We ran r²SCAN on AlTa₃N₆ (space group I4₁/amd) and found that its magnetic moment is 0.00 μB per formula unit.

When Lu₂Mn₆O₉ (space group Cmcm) is calculated with r²SCAN+U, the magnetic moment is 10.00 μB per formula unit.

We ran r²SCANh on Sr₂DyTaO₆ (space group P2₁/c) (remark: 4f moments left out) and found that its magnetic moment is 0.00 μB per formula unit.

When BiZn(OH)Te₂·5H₂O (space group Cm) is calculated with optB86b-vdW, the magnetic moment is 0.00 μB per formula unit.